Calculated properties

r2SCAN+U predicts that Cu2NiTeO6 [I212121] has an effective density of valence states at 300 K of 2.9e+20 per cm³, a distance to the next valence band of its spin of 0.00 eV and a distance to the valence top of the other spin of 0.08 eV. r2SCAN meta-GGA gives Np4PuS10 [I4/m] an effective density of valence states at 300 K of 1.7e+19 per cm³, a distance to the next valence band of its spin of 0.35 eV and a distance to the valence top of the other spin of 0.45 eV.